Task: estimate the HSE06 result for orthorhombic dimanganese silicate in Fddd.
Answer: volume of the unit cell 631.7 Å³ and number of atoms in the cell 56

Q: What does r²SCAN give for tetragonal Al8Fe4Hf in I4/mmm?
A: The volume of the unit cell is 363.5 Å³ and the number of formula units Z is 2.

Q: What does revPBE give for C15 Ni2Ca?
A: The volume of the unit cell (24 atoms) is 384.2 Å³.

Task: estimate the LDA result for rhombohedral HgCd3SeTe3 in R3m.
Answer: volume of the unit cell (hexagonal axes) 762.2 Å³ and number of atoms in the cell 24

Task: estimate the r²SCAN+U result for monoclinic Co2F3 in C2/c.
Answer: volume of the unit cell 233.8 Å³ and number of atoms in the cell 20

Q: What does r²SCAN+rVV10 give for RhInSb2 in Immm?
A: The volume of the unit cell is 818.6 Å³ and the number of formula units Z is 8.

Q: What does r²SCAN give for B3 calcium monoselenide?
A: The volume of the unit cell is 282.2 Å³, the number of atoms in the cell is 8 and the volume per atom is 35.27 Å³.

Task: estimate the r²SCAN result for trigonal IrBa2Si in P-3m1.
Answer: volume of the unit cell 123.6 Å³ and number of formula units Z 1

Task: estimate the HISS result for rhombohedral Pb3Mg2 in R-3m.
Answer: volume of the unit cell (hexagonal axes, 15 atoms) 410.1 Å³ and volume per atom 27.34 Å³

Task: estimate the HSEsol result for cubic DyGG in Ia-3d.
Answer: volume of the unit cell (160 atoms) 1802 Å³

Q: What does PET-MAD-S 1.6 (machine-learned potential) give for trigonal AlGa2P3 in P3m1?
A: The volume of the unit cell is 122.0 Å³, the number of atoms in the cell is 6 and the volume per atom is 20.33 Å³.

Task: estimate the r²SCAN result for cubic Bi2Ge2O7 in Fd-3m.
Answer: volume of the unit cell 1052 Å³, number of atoms in the cell 88 and volume per atom 11.96 Å³

Q: What does r²SCAN give for hexagonal AuBa3H5 in P63/mmc?
A: The volume of the unit cell (Z = 2) is 362.7 Å³.

Task: estimate the r²SCAN+rVV10 result for monoclinic TlKRb2Br4 in P2/m.
Answer: volume of the unit cell 302.1 Å³ and number of atoms in the cell 8

Task: estimate the r²SCAN+rVV10 result for orthorhombic ruthenium(VI) oxide in Pnma.
Answer: volume of the unit cell (16 atoms) 173.0 Å³ and volume per atom 10.81 Å³

Q: What does PET-OMat-S (machine-learned potential) give for hexagonal ZnMg7Co in P-6?
A: The volume of the unit cell is 177.2 Å³ and the number of formula units Z is 1.